{"formula": "CrW", "case": "(001) surface slab, ca. 12 Å thick, outermost tungsten exchanged for molybdenum", "xc": "HISS", "workfunction [eV]": 3.79}